formula & space group & system & theory & remark & result & experimental value \\
\hline
orthorhombic Y$_{3}$WB$_{7}$ & Cmcm & - & DFT-r2SCAN & - & ΔE$_{hull}$ 0.0 meV atom⁻¹; atomisation energy per atom 6.42 eV/atom; density of states at the Fermi energy 0.12 per eV per atom; Sommerfeld parameter γ from the bare DOS at E$_{F}$ 3.2 mJ/(mol K²); mass density 6.64 g cm⁻³; formation energy with SOC -0.631 eV/atom & - \\
cubic La$_{12}$Co$_{6}$Te & Im$\bar{3}$ & - & DFT-r2SCAN & - & ΔE$_{hull}$ 82 meV atom⁻¹; atomisation energy per atom 4.26 eV/atom; density of states at the Fermi energy 0.74 per eV per atom; Sommerfeld parameter γ from the bare DOS at E$_{F}$ 33.4 mJ/(mol K²); mass density 6.61 g cm⁻³; formation energy with SOC -0.168 eV/atom & - \\
Na2Gd2MgSi4O12F2 & P21/c & - & DFT-r2SCAN & - & vibrational entropy at 50 K 25 J/(mol K); vibrational entropy at 100 K 99 J/(mol K); vibrational entropy at 200 K 264 J/(mol K); vibrational entropy at 298 K 409 J/(mol K); vibrational entropy at 600 K 731 J/(mol K); vibrational entropy at 1000 K 1005 J/(mol K) & - \\
rhombohedral InGa$_{3}$TiSb$_{5}$ & R3m & in the InGa$_{3}$AlSb$_{5}$ lattice & PBEsol+DMFT & - & Sommerfeld coefficient γ 37.92 mJ/(mol K²) & - \\
SrPt4Bi12 & Im-3 & - & r2SCAN+rVV10 & - & ΔE$_{hull}$ 45 meV atom⁻¹; atomisation energy per atom 3.63 eV/atom; density of states at the Fermi energy 0.51 per eV per atom; Sommerfeld parameter γ from the bare DOS at E$_{F}$ 20.4 mJ/(mol K²); mass density 11.45 g cm⁻³; formation energy with SOC -0.204 eV/atom & - \\
Ba4TeS3 & Cmmm & - & r2SCAN+rVV10 & - & C$_{v}$(50 K) 92.8 J/(mol K); C$_{v}$(100 K) 156.0 J/(mol K); C$_{v}$(200 K) 186.4 J/(mol K); C$_{v}$(298 K) 193.6 J/(mol K); C$_{v}$(600 K) 198.4 J/(mol K); C$_{v}$(1000 K) 199.2 J/(mol K) & - \\
zincblende aluminum phosphide (AlP) & F$\bar{4}$3m & - & r2SCAN, harmonic, at constant volume & - & harmonic vibrational heat capacity at 298 K calculated with r2SCAN 40.8 J/(mol K) & heat capacity = 42 J/(mol K) (zincblende, 298.15 K) \\
WC-type molybdenum mononitride (MoN) & P$\bar{6}$m2 & - & PBEsol+DMFT & - & Sommerfeld coefficient γ 3.018 mJ/(mol K²) & - \\
AgAu2In2 & Pmmn & - & DFT-r2SCAN & - & ΔE$_{hull}$ 31 meV atom⁻¹; atomisation energy per atom 3.10 eV/atom; density of states at the Fermi energy 0.30 per eV per atom; Sommerfeld parameter γ from the bare DOS at E$_{F}$ 3.55 mJ/(mol K²); mass density 11.52 g cm⁻³; formation energy with SOC -0.202 eV/atom & - \\
tetragonal Dy$_{5}$Ir$_{4}$Si$_{10}$ & P4/mbm & - & DFT-r2SCAN & 4f levels left out & ΔE$_{hull}$ 30 meV atom⁻¹; density of states at the Fermi energy 0.35 per eV per atom; Sommerfeld parameter γ from the bare DOS at E$_{F}$ 15.6 mJ/(mol K²); mass density 9.17 g cm⁻³; formation energy with SOC -0.949 eV/atom & - \\
monoclinic Sc$_{5}$Ga$_{4}$ & C2/m & - & DFT-r2SCAN & - & ΔE$_{hull}$ 39 meV atom⁻¹; atomisation energy per atom 4.12 eV/atom; density of states at the Fermi energy 0.61 per eV per atom; Sommerfeld parameter γ from the bare DOS at E$_{F}$ 12.96 mJ/(mol K²); mass density 4.57 g cm⁻³ & - \\
orthorhombic iron monoaluminide (FeAl) & Imma & +3% equibiaxial strain in (001), other strain components zero & PBEsol+DMFT & - & Sommerfeld coefficient γ 37.88 mJ/(mol K²) & - \\